Computed values

Nb2Sr2S7 (space group Cmc2_1, No. 36) by r2SCAN meta-GGA => lowest optical phonon frequency at Γ (imaginary shown as negative) -87.57 cm⁻¹, average high-frequency dielectric constant 9.257, directionally averaged long-wavelength refractive index 3.042
Y4CaSi3O13 (space group P6_3, No. 173) by r2SCAN shifted to the HSE06 gap => ordinary-ray index of refraction at a wavelength of 589 nm 1.83, index of refraction for c-polarized light (589 nm) 1.82 [measured: Y4CaSi3O13 (P63/m): refractive index = 1.831 (single crystal, in the basal plane, 300 K, Nd-doped), refractive index = 1.816 (single crystal, along c, 300 K, Nd-doped)]
Cs3Sr2Br7 (space group I4/mmm) by r2SCAN+rVV10 => calculated direct band gap 4.98 eV
BiZn2Au10 (space group Fmmm, No. 69) by r2SCAN meta-GGA => ⟨ε2^inter⟩ (800–2500 nm) 51
Al2Ru3Zr (space group P4/mmm, No. 123) by r2SCAN meta-GGA => C11 353 GPa, C12 128 GPa, C13 129 GPa, C33 379 GPa, C44 75.7 GPa, C66 105 GPa
SrSe3 (space group P4/n, No. 85) by HSE06 hybrid DFT => calculated direct band gap 2.06 eV
SnAgNa2Cl8 (space group P-1, No. 2) by r2SCAN+rVV10 shifted to the HSE06 gap => calculated absorption onset energy minus bandgap 0.04 eV, lowest photon energy with direct absorption coefficient α_dir ≥ 10 μm⁻¹ 1.65 eV, optical absorption coefficient for vertical transitions at a wavelength of 589 nm 2.6 per μm, ideal solar cell efficiency η (thickness L = 0.5 μm, direct absorption) 21.1 %
Pr2(HPO3)3·H2O (space group P2_1/c, No. 14), F dopant on an O site, site 4e at 0.34 0.12 0.8 by HSE06 hybrid DFT (remark: 4f levels left out) => (+/-) charge transition level above the VBM 4.13 eV, (+/-) charge transition level below the CBM 3.30 eV
Ag(001) on Hf-ended SrHfO3(101) (orthorhombic perovskite structure) by r2SCAN+rVV10 with HSE06 band edges => electron barrier height 2.29 eV
SnCdK2 (space group Cmcm, No. 63) by r2SCAN shifted to the HSE06 gap => calculated absorption onset energy minus bandgap 0.34 eV, lowest photon energy with direct absorption coefficient α_dir ≥ 10 μm⁻¹ 1.52 eV, optical absorption coefficient for vertical transitions at a wavelength of 589 nm 51 per μm, ideal solar cell efficiency η (thickness L = 0.5 μm, direct absorption) 3.7 %
MgFe4P4O16 (space group P-1, No. 2) by HSE06 hybrid DFT => maximum absolute local magnetic moment on Fe (atomic-sphere integration) 3.98 Bohr magnetons, maximum absolute local magnetic moment on O (atomic-sphere integration) 0.12 Bohr magnetons
ordered W0.75Mo0.25SeS (space group P3m1, No. 156) by r2SCAN+rVV10 and r2SCAN => dimensionless Fröhlich hole–phonon coupling constant 0.016, hole polaron stabilization energy 0.58 meV, hole polaron effective mass 0.76 m_0